Computed values

Formula	Space group	Theory	Theoretical band gap with spin-orbit coupling [eV]
tetragonal IrLaP2Pt	#129	DFT-HSE06	0.00